Crystal & Space group & Method & Magnetization M [Bohr magnetons per atom] \\
\hline
CdAs & I4/mmm, tetragonal & r2SCAN+rVV10 & 0.0 \\